Formula & Symmetry & Case & Functional & Remark & Result & measured \\
\hline
Y$_{6}$Mn$_{2}$In & Immm & - & r²SCAN & - & ΔE$_{hull}$ 42 meV/atom; cohesive energy per atom 3.88 eV/atom; DOS(E$_{F}$) 0.83 per eV per atom; bare linear specific-heat coefficient γ$_{b}$ 17.64 mJ/(mol K²); density ρ 5.06 g/cm³ & - \\
Sr$_{2}$CuO$_{2}$Br & R-3m & - & r²SCAN & - & frequency of the lowest Γ-point optical mode (negative values denote imaginary frequencies) 57.61 cm⁻¹; mean linear expansion coefficient α at 300 K 11.48 ppm/°C; mean Gruneisen parameter ⟨γ⟩ (300 K) 1.098; heat capacity C$_{p}$ at 300 K 133.44 J/(mol K); 298.15 K entropy 192.24 J/(mol K) & - \\
W$_{2}$AlGe$_{3}$ & P4mm & - & r²SCAN & - & ΔE$_{hull}$ 77 meV/atom; cohesive energy per atom 5.17 eV/atom; DOS(E$_{F}$) 0.33 per eV per atom; bare linear specific-heat coefficient γ$_{b}$ 4.74 mJ/(mol K²); density ρ 11.31 g/cm³; formation energy with SOC 0.044 eV/atom & - \\
pyrite-type SiN$_{2}$ & - & - & PET-OMAD-S (machine-learned potential) & - & frequency of the lowest Γ-point optical mode (negative values denote imaginary frequencies) 400.9 cm⁻¹; mean linear expansion coefficient α at 300 K 3.660 ppm/°C; mean Gruneisen parameter ⟨γ⟩ (300 K) 1.349; heat capacity C$_{p}$ at 300 K 36.39 J/(mol K); 298.15 K entropy 18.498 J/(mol K) & - \\
HfZr$_{2}$Ni$_{4}$Bi$_{2}$Sb$_{2}$ & I-42m & - & r²SCAN & - & S$_{vib}$ at 50 K 36 J/(mol K); S$_{vib}$ at 100 K 126 J/(mol K); S$_{vib}$ at 200 K 276 J/(mol K); S$_{vib}$ at 298 K 377 J/(mol K); S$_{vib}$ at 600 K 563 J/(mol K); S$_{vib}$ at 1000 K 702 J/(mol K) & - \\
Tl2CuBrCl3 & Immm & - & r2SCAN+rVV10 & - & ΔE$_{hull}$ 39 meV/atom; cohesive energy per atom 2.97 eV/atom; DOS(E$_{F}$) 0.14 per eV per atom; bare linear specific-heat coefficient γ$_{b}$ 2.31 mJ/(mol K²); density ρ 5.78 g/cm³; formation energy with SOC -0.884 eV/atom & - \\
iron-boron metallic glass (76 at.% Fe and 24 at.% B) & - & - & r²SCAN & a learned potential made the glass & vibrational contribution to the entropy at 300 K 2.90 k_B per atom; ZPVE 51.4 meV/atom & - \\
Cu$_{5}$Ag$_{4}$ & I4/mmm & - & r²SCAN & - & ΔE$_{hull}$ 47 meV/atom; cohesive energy per atom 3.39 eV/atom; DOS(E$_{F}$) 0.29 per eV per atom; bare linear specific-heat coefficient γ$_{b}$ 6.21 mJ/(mol K²); density ρ 9.83 g/cm³ & - \\
Sc4TiPt5 & P4/mmm & - & r²SCAN & - & ΔE$_{hull}$ 58 meV/atom; cohesive energy per atom 6.12 eV/atom; DOS(E$_{F}$) 0.75 per eV per atom; bare linear specific-heat coefficient γ$_{b}$ 17.8 mJ/(mol K²); density ρ 11.51 g/cm³; formation energy with SOC -1.185 eV/atom & - \\
Ti$_{2}$VSSe$_{5}$ & P3m1 & - & PBEsol+DMFT & - & electronic specific-heat coefficient γ 25.911 mJ/(mol K²) & - \\
ErOsB$_{2}$ & Pnma & - & r²SCAN & 4f levels left out & ΔE$_{hull}$ 0.0 meV/atom; DOS(E$_{F}$) 0.35 per eV per atom; bare linear specific-heat coefficient γ$_{b}$ 3.32 mJ/(mol K²); density ρ 12.94 g/cm³; formation energy with SOC -0.683 eV/atom & - \\
Re$_{3}$Pd$_{5}$ & P2/m & at the lattice parameters of Mn$_{3}$Pd$_{5}$ & PBEsol+DMFT & - & electronic specific-heat coefficient γ 24.832 mJ/(mol K²) & - \\
γ′-trinickel aluminide (Ni3Al) & - & - & PBEsol+DMFT & - & electronic specific-heat coefficient γ 21.140 mJ/(mol K²) & Sommerfeld coefficient 35.732 mJ/(mol K²) \\
Y$_{2}$TiIr$_{4}$Si$_{3}$ & P-4m2 & - & r²SCAN & - & ΔE$_{hull}$ 0.0 meV/atom; cohesive energy per atom 6.68 eV/atom; DOS(E$_{F}$) 0.45 per eV per atom; bare linear specific-heat coefficient γ$_{b}$ 10.5 mJ/(mol K²); density ρ 10.52 g/cm³; formation energy with SOC -1.129 eV/atom & - \\
Fe$_{2}$CrAl & P4mm & - & r²SCAN & - & ΔE$_{hull}$ 198 meV/atom; cohesive energy per atom 4.08 eV/atom; DOS(E$_{F}$) 0.43 per eV per atom; bare linear specific-heat coefficient γ$_{b}$ 4.04 mJ/(mol K²); density ρ 6.41 g/cm³ & - \\
NbMoRh$_{6}$ & P-6m2 & - & r²SCAN & - & ΔE$_{hull}$ 1 meV/atom; cohesive energy per atom 6.01 eV/atom; DOS(E$_{F}$) 0.62 per eV per atom; bare linear specific-heat coefficient γ$_{b}$ 11.60 mJ/(mol K²); density ρ 11.77 g/cm³ & - \\
VSeS & R-3m & at the lattice parameters of TaSeS & PBEsol+DMFT & - & electronic specific-heat coefficient γ 19.053 mJ/(mol K²) & - \\
PtGaTaO$_{6}$ & P4$_{2}$nm & - & r²SCAN & - & S$_{vib}$ at 50 K 9.0 J/(mol K); S$_{vib}$ at 100 K 36.0 J/(mol K); S$_{vib}$ at 200 K 100.8 J/(mol K); S$_{vib}$ at 298 K 159.3 J/(mol K); S$_{vib}$ at 600 K 289.8 J/(mol K); S$_{vib}$ at 1000 K 398.7 J/(mol K) & - \\
Co(SO$_{4}$)F & P-1 & - & r2SCAN+U & - & S$_{vib}$ at 50 K 8.4 J/(mol K); S$_{vib}$ at 100 K 30.1 J/(mol K); S$_{vib}$ at 200 K 79.8 J/(mol K); S$_{vib}$ at 298 K 121.8 J/(mol K); S$_{vib}$ at 600 K 217.0 J/(mol K); S$_{vib}$ at 1000 K 298.9 J/(mol K) & - \\
CuNi3O4 & Cmmm & - & r2SCAN+U & - & S$_{vib}$ at 50 K 4.8 J/(mol K); S$_{vib}$ at 100 K 30.4 J/(mol K); S$_{vib}$ at 200 K 98.4 J/(mol K); S$_{vib}$ at 298 K 157.6 J/(mol K); S$_{vib}$ at 600 K 282.4 J/(mol K); S$_{vib}$ at 1000 K 380.8 J/(mol K) & - \\
UTaB$_{4}$ & P6/mmm & - & r²SCAN & - & ΔE$_{hull}$ 0.0 meV/atom; cohesive energy per atom 7.14 eV/atom; DOS(E$_{F}$) 0.36 per eV per atom; bare linear specific-heat coefficient γ$_{b}$ 5.04 mJ/(mol K²); density ρ 12.66 g/cm³; formation energy with SOC -0.794 eV/atom & - \\
Ti$_{2}$Ge & I4/mmm & - & r²SCAN & - & ΔE$_{hull}$ 24 meV/atom; cohesive energy per atom 5.06 eV/atom; DOS(E$_{F}$) 0.68 per eV per atom; bare linear specific-heat coefficient γ$_{b}$ 4.80 mJ/(mol K²); density ρ 5.72 g/cm³ & - \\
Y$_{4}$RuSb & C2/c & - & r²SCAN & - & ΔE$_{hull}$ 62 meV/atom; cohesive energy per atom 4.85 eV/atom; DOS(E$_{F}$) 0.86 per eV per atom; bare linear specific-heat coefficient γ$_{b}$ 12.18 mJ/(mol K²); density ρ 5.73 g/cm³; formation energy with SOC -0.626 eV/atom & - \\
ordered W$_{0.75}$Mo$_{0.25}$ & Fm-3m & - & r²SCAN & - & S$_{vib}$ at 50 K 1.8 J/(mol K); S$_{vib}$ at 100 K 8.9 J/(mol K); S$_{vib}$ at 200 K 22.0 J/(mol K); S$_{vib}$ at 298 K 31.1 J/(mol K); S$_{vib}$ at 600 K 47.9 J/(mol K); S$_{vib}$ at 1000 K 60.6 J/(mol K) & - \\
Sc$_{2}$CrReCSi$_{2}$ & P1 & - & PBEsol+DMFT & - & electronic specific-heat coefficient γ 9.583 mJ/(mol K²) & - \\
La3InC & Pm-3m & - & r²SCAN & - & ΔE$_{hull}$ 5 meV/atom; cohesive energy per atom 4.82 eV/atom; DOS(E$_{F}$) 0.55 per eV per atom; bare linear specific-heat coefficient γ$_{b}$ 6.50 mJ/(mol K²); density ρ 6.23 g/cm³ & - \\
TiSi (titanium monosilicide) & Cmmm & - & PBEsol+DMFT & - & electronic specific-heat coefficient γ 2.938 mJ/(mol K²) & - \\
LaYPd$_{2}$ & Fm-3m & - & PBEsol+DMFT & - & electronic specific-heat coefficient γ 6.356 mJ/(mol K²) & - \\
MoSi3C4 & Cm & - & PBEsol+DMFT & - & electronic specific-heat coefficient γ 8.776 mJ/(mol K²) & - \\
Ag$_{6}$PdF$_{12}$ & R-3 & - & r²SCAN & - & ΔE$_{hull}$ 3 meV/atom; cohesive energy per atom 3.02 eV/atom; DOS(E$_{F}$) 0.42 per eV per atom; bare linear specific-heat coefficient γ$_{b}$ 18.8 mJ/(mol K²); density ρ 5.85 g/cm³ & - \\
tetragonal La-1111 (LaFeAsO) & - & - & r²SCAN & - & heat capacity at 50 K and constant volume 23.6 J/(mol K); heat capacity at 100 K and constant volume 53.6 J/(mol K); heat capacity at 200 K and constant volume 80.8 J/(mol K); heat capacity at 298 K and constant volume 90.0 J/(mol K); heat capacity at 600 K and constant volume 97.2 J/(mol K); heat capacity at 1000 K and constant volume 98.8 J/(mol K) & - \\
Zr$_{3}$PtGa$_{3}$ & C2/m & - & r²SCAN & - & ΔE$_{hull}$ 42 meV/atom; cohesive energy per atom 5.30 eV/atom; DOS(E$_{F}$) 0.47 per eV per atom; bare linear specific-heat coefficient γ$_{b}$ 7.84 mJ/(mol K²); density ρ 8.65 g/cm³; formation energy with SOC -0.835 eV/atom & - \\